First-principles data

MACE-MPA-0 (machine-learned potential) run on ScMnPd2 (space group P4/mmm) finished: unit cell volume (Z = 1) = 64.86 Å³
PBEsol run on AuAsZr2O6 (space group P4/mmm) finished: unit-cell volume = 131.3 Å³, number of atoms in the cell = 10
PBEsol run on Nb5CrN6 (space group C2/m) (remark: not the ground state) finished: cell volume = 244.9 Å³, number of atoms in the cell = 24
PET-MAD-S 1.6 (machine-learned potential) run on ordered BeCd0.5Zn0.5SeS (space group C2) finished: unit cell volume = 312.2 Å³, number of atoms in the cell = 16
r2SCAN run on beta-MoGe2 (space group I4/mmm) finished: volume of the unit cell = 90.29 Å³, number of formula units Z = 2, volume per atom = 15.05 Å³
r2SCAN run on CuBeGaSe3 (space group Cm) finished: unit cell volume (12 atoms) = 242.2 Å³
r2SCAN run on MgZnO2 (space group Pna21) finished: unit cell volume = 189.0 Å³, number of formula units Z = 4
HSE06 run on ZrNiGe (space group P63mc) finished: volume of the unit cell (Z = 2) = 94.47 Å³
PET-OMAD-S (machine-learned potential) run on ordered Zr0.5Ti0.5O2 (space group Cm) finished: cell volume V (24 atoms) = 319.3 Å³, volume per atom = 13.30 Å³
PBEsol run on Ti6CuGa2 (space group P-62m) finished: unit cell volume (9 atoms) = 141.3 Å³
r2SCAN run on Fe2Pt3Ni (space group P4/mmm) finished: volume of the conventional unit cell (6 atoms) = 81.89 Å³
r2SCAN+U run on Ni5OF8 (space group Immm) finished: cell volume V (Z = 2) = 315.8 Å³, volume per atom = 11.28 Å³